Crystal & Symmetry & System & Functional & Remark & Result & expt. \\
\hline
Ni2Sb2Se5 & C2/m & - & r²SCAN+rVV10 & - & theoretical bandgap energy 0.00 eV & - \\
Ca2Ga2SiO6(OH)2 & I-42m & - & r²SCAN & - & Pugh's ratio B/G 2.19; longitudinal speed of sound 6.61 km/s; v_t 3.52 km/s; Debye sound velocity v_D 3.93 km/s; Debye temperature T_D 513 K; κ_ph,min 1.5 W/m-K & - \\
Hf9Mo4B & P6_3/mmc & - & r²SCAN & - & unscreened Drude plasma energy 1.94 eV; minimum Drude plasma frequency over polarization directions 1.71 eV; lowest plasmon energy ħω_pl 19.65 eV; solar-weighted absorptance of an optically thick sample 41 %; light transmittance τ_v of a 10 nm layer 17 %; width of the hyperbolic frequency range 0.00 eV & - \\
CuP2Se & Pbca & N replacing Se, in the growth that favours it most & r²SCAN+rVV10 with HSE06 band edges & - & defect formation energy with E_F halfway between the VBM and CBM 2.83 eV & - \\
PbFCl-type BaFCl & - & +2.4% shear strain between [001] and [110] & r²SCAN & - & minimum optical phonon frequency ω_min at the Γ point (imaginary modes negative) 81.82 cm⁻¹; relative permittivity ε_r (electronic contribution, averaged over directions) 2.815; orientationally averaged refractive index in the long-wavelength limit 1.678 & unstrained BaFCl (tetragonal, P4/nmm): refractive index = 1.64 (at 589 nm) \\
Zn4In2As3I5 & Pmm2 & - & an optimally tuned hybrid (PBE-based, with a spin-orbit correction) & - & theoretical E_g,dir − E_g,fund (OT hybrid functional) 0.00 eV & - \\
ordered CdSe0.5Te0.5 & Pmm2 & neutral vacant Cd site (site 1 of 6), 24-atom cell & GGA-PBEsol & doubtful & net spin magnetisation per cell 0.079 Bohr magnetons & - \\
YP5(10-2) & P2_1/m & top layer a half-occupied layer of P, then YP2, from the bulk band edges & HSE & - & E_vac − E_VBM 6.02 eV & - \\